{"compound": "ZnNbTi2", "space_group": "P4/mmm", "method": "DFT-r2SCAN", "electrons per atom (filled shells, Ti 3d)": 3.0, "band centre from the Fermi level (filled shells, Ti 3d) [eV]": -1.19, "electrons per atom (filled shells, Nb 4d)": 4.6, "band centre from the Fermi level (filled shells, Nb 4d) [eV]": -1.43, "electrons per atom (filled shells, Zn 3d)": 9.9, "band centre from the Fermi level (filled shells, Zn 3d) [eV]": -7.14}
{"compound": "LaGeSi", "space_group": "Immm", "method": "DFT-r2SCAN", "electrons per atom (filled shells, La 5d)": 2.2, "band centre from the Fermi level (filled shells, La 5d) [eV]": -2.50, "electrons per atom (filled shells, La 4f)": 0.2, "band centre from the Fermi level (filled shells, La 4f) [eV]": -1.41, "electrons per atom (filled shells, Ge 4s)": 1.4, "band centre from the Fermi level (filled shells, Ge 4s) [eV]": -8.72}
{"compound": "Sn2NaIBr4", "space_group": "C2/m", "method": "r2SCAN+rVV10", "electrons per atom (filled shells, Sn 5s)": 2.0, "band centre from the valence band top (filled shells, Sn 5s) [eV]": -5.32, "electrons per atom (filled shells, Sn 5p)": 1.5, "electrons per atom (filled shells, I 5p)": 5.3, "band centre from the valence band top (filled shells, I 5p) [eV]": -1.33, "electrons per atom (filled shells, Br 4p)": 5.4}
{"compound": "C12H18NiO4", "space_group": "P-1", "method": "r2SCAN+rVV10", "electrons per atom (filled shells, O 2p)": 4.6, "band centre from the valence band top (filled shells, O 2p) [eV]": -5.32}
{"compound": "ZnPdEu2", "space_group": "Pmc2_1", "method": "DFT-r2SCAN", "electrons per atom (filled shells, Eu 5d)": 1.6, "band centre from the Fermi level (filled shells, Eu 5d) [eV]": -1.96, "electrons per atom (filled shells, Eu 4f)": 6.9, "band centre from the Fermi level (filled shells, Eu 4f) [eV]": -0.42, "electrons per atom (filled shells, Pd 4d)": 9.4, "band centre from the Fermi level (filled shells, Pd 4d) [eV]": -3.08}
{"compound": "In4MnLa", "space_group": "Pmma", "method": "DFT-r2SCAN", "electrons per atom (filled shells, In 5s)": 1.2, "band centre from the Fermi level (filled shells, In 5s) [eV]": -5.53, "electrons per atom (filled shells, In 5p)": 2.1, "band centre from the Fermi level (filled shells, In 5p) [eV]": -3.00}
{"compound": "C19H24N4O2", "space_group": "P1", "method": "r2SCAN+rVV10", "electrons per atom (filled shells, N 2p)": 3.7, "band centre from the valence band top (filled shells, N 2p) [eV]": -5.02}
{"compound": "Ba2Sc2Ge2O", "space_group": "I4/mmm", "method": "r2SCAN+rVV10", "electrons per atom (filled shells, Ge 4p)": 3.8, "band centre from the Fermi level (filled shells, Ge 4p) [eV]": -1.70, "electrons per atom (filled shells, O 2p)": 5.0, "band centre from the Fermi level (filled shells, O 2p) [eV]": -5.59}
{"compound": "BiBa3I3", "space_group": "Pm-3m", "method": "r2SCAN+rVV10", "electrons per atom (filled shells, I 5p)": 5.8, "band centre from the valence band top (filled shells, I 5p) [eV]": -3.63}
{"compound": "VLaSi3", "space_group": "P6_3/mmc", "method": "DFT-r2SCAN", "electrons per atom (filled shells, Si 3p)": 2.8, "band centre from the Fermi level (filled shells, Si 3p) [eV]": -3.21}
{"compound": "Ba2Cd2As2O", "space_group": "P63/mmc", "method": "r2SCAN+rVV10", "electrons per atom (filled shells, As 4p)": 4.7, "band centre from the valence band top (filled shells, As 4p) [eV]": -1.71, "electrons per atom (filled shells, O 2p)": 5.3, "band centre from the valence band top (filled shells, O 2p) [eV]": -2.45}
{"compound": "Cd3CeP3", "space_group": "P6_3/mmc", "method": "DFT-r2SCAN", "electrons per atom (filled shells, Ce 5d)": 2.0, "electrons per atom (filled shells, Ce 4f)": 1.3, "band centre from the valence band top (filled shells, Ce 4f) [eV]": -0.23, "electrons per atom (filled shells, Cd 4d)": 10, "band centre from the valence band top (filled shells, Cd 4d) [eV]": -9.03, "electrons per atom (filled shells, P 3p)": 4.4}
{"compound": "Pb4BaK", "space_group": "F-43m", "method": "DFT-r2SCAN", "electrons per atom (filled shells, Pb 6p)": 2.7, "band centre from the Fermi level (filled shells, Pb 6p) [eV]": -1.95}
{"compound": "elpasolite ScNaCs2Br6", "method": "r2SCAN+rVV10", "electrons per atom (filled shells, Cs 5p)": 6.0, "band centre from the valence band top (filled shells, Cs 5p) [eV]": -6.53, "electrons per atom (filled shells, Sc 3d)": 1.6, "electrons per atom (filled shells, Br 4p)": 5.6, "band centre from the valence band top (filled shells, Br 4p) [eV]": -1.27}
{"compound": "C31H24N9O", "space_group": "P1", "method": "r2SCAN+rVV10", "electrons per atom (filled shells, N 2p)": 3.4, "band centre from the valence band top (filled shells, N 2p) [eV]": -4.39}
{"compound": "AuFr3Si4", "space_group": "Pmmn", "method": "DFT-r2SCAN", "electrons per atom (filled shells, Au 5d)": 9.7, "band centre from the valence band top (filled shells, Au 5d) [eV]": -4.38, "electrons per atom (filled shells, Si 3p)": 3.0, "band centre from the valence band top (filled shells, Si 3p) [eV]": -2.26}
{"compound": "K3Cr4O16P", "space_group": "Cc", "method": "DFT-r2SCAN", "electrons per atom (filled shells, K 3p)": 6.0, "band centre from the valence band top (filled shells, K 3p) [eV]": -10.45, "electrons per atom (filled shells, Cr 3d)": 3.9, "band centre from the valence band top (filled shells, Cr 3d) [eV]": -3.35, "electrons per atom (filled shells, P 3p)": 1.0, "band centre from the valence band top (filled shells, P 3p) [eV]": -5.98}
{"compound": "La3Pd4Cu4", "space_group": "Immm", "method": "DFT-r2SCAN", "electrons per atom (filled shells, Cu 3d)": 9.7, "band centre from the Fermi level (filled shells, Cu 3d) [eV]": -2.85}
{"compound": "Pd5Mg", "space_group": "C2/m", "method": "DFT-r2SCAN", "electrons per atom (filled shells, Pd 4d)": 9.4, "band centre from the Fermi level (filled shells, Pd 4d) [eV]": -2.45}
{"compound": "CsRbGa2As2O7", "space_group": "Imm2", "method": "DFT-r2SCAN", "electrons per atom (filled shells, O 2p)": 5.0, "band centre from the valence band top (filled shells, O 2p) [eV]": -2.67}
{"compound": "Sr4Sb2O", "space_group": "P21/m", "method": "r2SCAN+rVV10", "electrons per atom (filled shells, Sb 5s)": 1.8, "band centre from the valence band top (filled shells, Sb 5s) [eV]": -8.00, "electrons per atom (filled shells, Sb 5p)": 4.9, "band centre from the valence band top (filled shells, Sb 5p) [eV]": -1.10, "electrons per atom (filled shells, O 2p)": 5.4, "band centre from the valence band top (filled shells, O 2p) [eV]": -3.21}
{"compound": "YRuPtSi2", "space_group": "I-4m2", "method": "DFT-r2SCAN", "electrons per atom (filled shells, Si 3p)": 2.8, "band centre from the Fermi level (filled shells, Si 3p) [eV]": -4.33}
{"compound": "LaRuGe2", "space_group": "Pnma", "method": "DFT-r2SCAN", "electrons per atom (filled shells, La 5d)": 2.2, "band centre from the Fermi level (filled shells, La 5d) [eV]": -2.48, "electrons per atom (filled shells, La 4f)": 0.2, "band centre from the Fermi level (filled shells, La 4f) [eV]": -1.63, "electrons per atom (filled shells, Ru 4d)": 7.5, "band centre from the Fermi level (filled shells, Ru 4d) [eV]": -2.34}
{"compound": "Sc2GeO5", "space_group": "C2/c", "method": "DFT-r2SCAN", "electrons per atom (filled shells, O 2p)": 5.0, "band centre from the valence band top (filled shells, O 2p) [eV]": -1.85}